{"formula": "tetragonal OsTa₂B₂", "sg": "P4/mnc", "case": "189Os Mössbauer spectrum", "xc": "DFT-r2SCAN", "isomer shift δ at the Os site referred to the iridium-189 source [mm/s]": -0.43}